Computed values

Y8Pd2Ag (C2/m) by DFT (r2SCAN) => E_hull 52 meV/atom, cohesive energy (E_coh) 4.36 eV atom⁻¹, electronic DOS g(EF) 0.99 per eV per atom, band value of the electronic specific heat coefficient 25.7 mJ/(mol K²), theoretical density 5.70 g/cm3